With HSE06 hybrid DFT, we obtain for a carbon–beryllium defect pair (CAs–BeAl) in AlAs (aluminum arsenide) (remark: shallow levels aren't counted) a lowest stable charge of -2 e.